DFT results

* BaAg2GeTeS3 (P1, triclinic): r2SCAN+rVV10 bulk-to-shear modulus ratio 2.28, longitudinal sound velocity 3.22 km s⁻¹, sound velocity vT (shear mode) 1.69 km s⁻¹, mean acoustic wave velocity 1.89 km s⁻¹, characteristic Debye temperature Θ 192 K, glass limit of κ_lat 0.43 W/(m·K)
* CaAtBr (C2/m): r2SCAN+rVV10 energy above the ground-state hull 7 meV/atom, volumetric mass density 4.81 g/cm³, formation energy with SOC -1.855 eV per atom